Simulation summary

When substitutional La on the Ba site (LaBa) in ordered Ba₁.₅Ca₀.₅Si (Ibam) (4a site (0, 0, 0.25), most favorable growth conditions for the defect) is calculated with r²SCAN with HSE06 band edges (remark: further charges may be stable), the ΔHf (EF = E_VBM + Eg/2) is -0.12 eV. When a (103)-oriented surface of BaPd₂SnSb (P2₁/m) is calculated with r²SCAN, the work function φ is 3.59 eV. We ran r²SCAN on PdAl₆Si₂ (P6̄2m) and found that its average Bader volume per Pd atom is 32.0 Å3, its average Bader volume per Al atom is 9.2 Å3 and its average Bader volume per Si atom is 28.4 Å3. We ran r²SCAN on Y₄NiRh (C2/c) and found that its calculated bandgap is 0.00 eV. We ran r²SCAN on SrAu₂ZnGa₂ (P3̄m1) and found that its stiffness coefficient c11 is 146 GPa, its stiffness coefficient c12 is 89.1 GPa, its stiffness coefficient c13 is 33.4 GPa, its stiffness coefficient c33 is 103 GPa, its stiffness coefficient c44 is 17.0 GPa and its stiffness coefficient c14 is 6.2 GPa. When C4H4Br4O4Pb3 (Pbcn) is calculated with r²SCAN+rVV10, the mh* along a is 1.4 m_e, the hole effective mass along c is 1.6 m_e and the hole eff. mass (b direction) is 5.2 m_e. When MgMn4O8 (Pc) is calculated with r²SCAN+U and HSE06, the optical permittivity ε_opt is 4.88, the vibrational part of the static dielectric constant is 6.40, the optical refractive index is 2.21, the double refraction is 0.194, the sub-bandgap reflectance is 0.142 and the optical polarizability is 19.3 Å³ per formula unit. When Ba₄RhSbO₈ (Cmmm) is calculated with r²SCAN, the calculated bandgap is 0.51 eV. When Mg₇Ga₃ (C2/m) is calculated with r²SCAN, the heat of formation is -0.10 eV per atom. When UHSe₂ (R3m) is calculated with r²SCAN+rVV10, the largest local spin moment inside an integration sphere is 0.99 μ_B. We ran r²SCAN on a (010)-oriented surface of Sc₅As₄S (Immm) and found that its work function φ is 3.74 eV. We ran r²SCAN on Y4Zn2S (C2/m) and found that its mean atomic volume is 24.8 A^3/atom. When Dy₂CuAg (Fm3̄m) is calculated with GGA-PBEsol, the modulus of rigidity is 36 GPa and the elastic modulus (E) is 93 GPa. We ran GGA-PBEsol on Mg3GaN (Pm-3m) and found that its magnetic moment is 0.00 μB per atom. We ran r²SCAN+rVV10 with HSE06 band edges on ZrMo₂O₈ (001)/Sb₂Se₃ (100) and found that its valence-band edge of ZrMo₂O₈ above that of Sb₂Se₃ is -3.20 eV and its conduction-band edge of ZrMo₂O₈ above that of Sb₂Se₃ is -0.212 eV. When Sr₂Ca₃Pt₂ (C2/m) is calculated with r²SCAN, the bare Drude plasma energy is 2.28 eV, the smallest principal value of unscreened ħω_p is 2.03 eV, the first (lowest) plasmon energy is 7.08 eV, the −ε′/ε″ (633 nm) is 0.56, the solar absorptance of an opaque sample is 42 % and the light transmittance τv of a 10 nm layer is 46 %. We ran r²SCAN+rVV10 on Mg (0001) on Ag (111) and found that its W_sep is 1.84 J/m², its closest atomic contact across the interface is 2.62 angstrom and its contact potential difference Φ(Mg) − Φ(Ag) is -0.613 eV. When 73.2ZnO–9.3Ga₂O₃–17.5HfO₂ glass (mol%) is calculated with r²SCAN (remark: a learned potential made the glass), the static relative permittivity is 13.181. When substitutional Bi on the Sb site (BiSb) (4-fold site) in ordered SrPd₂P₀.₅Sb₁.₅ (P4̄m2) (site fraction 1/12) is calculated with OFR2, the density of states within about 0.4 eV of the Fermi energy is 0.483 states/eV per atom. When Y vacancy in YAgSnS3 (Pnma) (in the growth that favours it most) is calculated with r²SCAN with HSE06 band edges (remark: further charges may be stable), the ΔHf (EF = E_VBM + Eg/2) is 0.52 eV. When CaNiSb (I41md) is calculated with r²SCAN, the σ_abs/V for a small spherical nanoparticle in water at λ = 400–700 nm is 31 μm²/μm³ and the σ_abs/V for a small spherical nanoparticle in water at λ = 700–1350 nm is 7.9 μm²/μm³. We ran HSE on a (100)-oriented surface of Au₂In₂Bi (Cmc2₁) (t_film = 8.6 Å) and found that its density of states within about 0.2 eV of the Fermi energy is 0.285 states/eV per atom. When Ti₂PS (R3m) is calculated with r²SCAN, the R at λ = 450 nm is 34 %, the R at λ = 550 nm is 47 %, the R at λ = 633 nm is 57 % and the R at λ = 650 nm is 58 %. We ran r²SCAN+rVV10 on Tl₂HgThBr₆ (R3) and found that its in-plane (ab) electron effective mass is 6.3 m_e and its c-axis electron effective mass is 11 m_e. We ran r²SCAN+rVV10 on a (100)-oriented surface of ScPt₂In₂ (Pmmn) and found that its surface energy per unit area is 1.34 J/m². We ran HSE on Ba₂AgCuS₂F₂ (P4̄m2) and found that its calculated bandgap is 2.71 eV. When Sr₇Ga₁₆PoTe₁₆Se₁₆ (P2) is calculated with HSEsol, the mean atomic volume is 29.4 A^3/atom. We ran r²SCAN on MgSnTeO₆ (P3̄1c) (T = 300 K) and found that its median heat-carrier speed in the most thermally conductive direction is 2.8 km s⁻¹ and its median lifetime of heat-carrying phonons along the direction of highest thermal conductivity is 11 ps. We ran r²SCAN with HSE06 band edges on Re3Mn on amorphous Al2O3 (remark: a learned potential made the glass; doubtful) and found that its hole barrier height is 4.167 eV. When CaRh₂GaSi (I4mm) is calculated with r²SCAN (remark: without LO-TO splitting), the top zone-centre optical mode is 372 1/cm. We ran r²SCAN on L12 Mn3Rh (Pm-3m) and found that its average Bader volume per Mn atom is 12.3 Å3 and its average Bader volume per Rh atom is 19.1 Å3. We ran r²SCAN on stannite Cu₂CdSiTe₄ and found that its lowest zone-centre optic mode frequency (negative when imaginary) is 44.70 1/cm.